Computed values

La6Ag3Ga (P21/m, monoclinic) by r²SCAN → mean Bader effective charge Q_B of La 1.02 e, mean Bader effective charge Q_B of Ag -1.45 e, mean Bader effective charge Q_B of Ga -1.78 e
LaIrIn3 (Pnma, orthorhombic) by r²SCAN → mean Bader effective charge Q_B of La 1.44 e, mean Bader effective charge Q_B of Ir -1.50 e, mean Bader effective charge Q_B of In 0.02 e
CoZnIn (Pmmm, orthorhombic) by r²SCAN → mean Bader effective charge Q_B of Co -0.31 e, mean Bader effective charge Q_B of Zn 0.07 e, mean Bader effective charge Q_B of In 0.25 e
Rh2Sb (Pnma, orthorhombic) by r²SCAN → mean Bader effective charge Q_B of Rh -0.34 e, mean Bader effective charge Q_B of Sb 0.68 e